DFT results

| crystal | symmetry | method | remark | result |
|---|---|---|---|---|
| NiRhCu3 | Imm2 | DFT (r2SCAN) | - | density 9.939 g/cm³; mean distance to the nearest neighbour 2.505 Å; lattice constant a 2.572 Å; lattice constant b 3.570 Å; lattice constant c 12.82 Å; mean distance from the Rh site to its 12 nearest neighbours 2.572 Å |
| Mo3I8 | P2_1/c | r2SCAN+U+rVV10 | - | density 5.55 g/cm³ |
| AgSi2As3 | Cc | DFT (r2SCAN) | - | density 4.84 g/cm³; cohesive energy 3.49 eV/atom |
| LuYCo4 | Immm | DFT (r2SCAN) | - | density 8.10 g/cm³; energy above competing phases 50 meV/atom; cohesive energy 4.68 eV/atom; states at Fermi level 0.27 per eV per atom |
| amorphous 72SnO2-18WO3-10SiO2 (mol%) | - | r2SCAN+rVV10 | a learned potential made the glass | density 6.05 g/cm³ |
| LaZn2Ga4 | P-4m2 | DFT-PBEsol | - | density 6.68 g/cm³; energy above competing phases 101 meV/atom; states at Fermi level 0.44 per eV per atom |
| CdZnSb2 | P212121 | r2SCAN+rVV10 | - | density 6.63 g/cm³; energy above competing phases 21 meV/atom; cohesive energy 2.20 eV/atom |
| CuSeF | P-1 | DFT (r2SCAN) | - | density 5.56 g/cm³; energy above competing phases 55 meV/atom; cohesive energy 3.35 eV/atom; states at Fermi level 0.22 per eV per atom |
| La4Co3Si3 | Amm2 | DFT (r2SCAN) | - | density 6.08 g/cm³; energy above competing phases 54 meV/atom; cohesive energy 4.92 eV/atom; states at Fermi level 0.53 per eV per atom |
| InGeAs | Imm2 | r2SCAN+rVV10 | - | density 5.52 g/cm³; energy above competing phases 71 meV/atom; cohesive energy 3.43 eV/atom |
| ScTi2Mn | Immm | DFT (r2SCAN) | - | density 4.44 g/cm³; energy above competing phases 103 meV/atom; cohesive energy 4.12 eV/atom; states at Fermi level 1.08 per eV per atom |
| amorphous 50ZrO2-33TiO2-17WO3 (mol%) | - | r2SCAN+rVV10 | a learned potential made the glass | density 5.34 g/cm³ |
| amorphous 45.3SnO2-44.2ZnO-10.5In2O3 (mol%) | - | r2SCAN+rVV10 | a learned potential made the glass | density 6.447 g/cm³; Young's modulus 117.300 GPa; mean coordination of the cations 5.325; mean bond length 2.071 Å; formation energy -1.709 eV/atom |
| AlNb2N3 | R-3m | DFT (r2SCAN) | - | density 7.15 g/cm³; cohesive energy 6.50 eV/atom; states at Fermi level 0.009 per eV per atom |
| thiospinel CuTi2S4 | - | DFT (r2SCAN) | - | density 3.84 g/cm³; energy above competing phases -25 meV/atom; cohesive energy 4.94 eV/atom; states at Fermi level 0.46 per eV per atom |
| CsSn2Nb3O10 | Pmc2_1 | DFT (r2SCAN) | - | density 5.49 g/cm³; energy above competing phases 63 meV/atom; cohesive energy 5.87 eV/atom |
| amorphous Ge43Se33Te24 | - | r2SCAN+rVV10 | a learned potential made the glass | density 4.947 g/cm³; Young's modulus 24.306 GPa; mean coordination 2.850; mean bond length 2.536 Å; formation energy -0.069 eV/atom |
| a-In12Ge11Te77 | - | r2SCAN+rVV10 | a learned potential made the glass | density 5.70 g/cm³ |
| PtCd2In | P42/mnm | r2SCAN+rVV10 | - | density 9.92 g/cm³; energy above competing phases 62 meV/atom; cohesive energy 3.17 eV/atom; states at Fermi level 0.25 per eV per atom |
| LiCrTi2N4 | Imma | DFT-PBEsol | - | density 4.97 g/cm³; energy above competing phases 70 meV/atom; states at Fermi level 0.18 per eV per atom |
| ordered Ta0.25Nb0.75Te2 | P-6m2 | r2SCAN+rVV10 | - | density 7.45 g/cm³ |
| a-Ge34Si14Sb9Se43 | - | a learned potential | - | density 4.312 g/cm³; number density 35.309 atoms/nm³; mean coordination 3.089 |
| Cu2MnAlSe4 | I-4 | DFT (r2SCAN) | - | density 4.96 g/cm³; energy above competing phases 7 meV/atom; cohesive energy 3.75 eV/atom; states at Fermi level 0.40 per eV per atom |
| BeGaB | F-43m | DFT (r2SCAN) | - | density 4.83 g/cm³; energy above competing phases 200 meV/atom; cohesive energy 4.13 eV/atom; states at Fermi level 0.04 per eV per atom |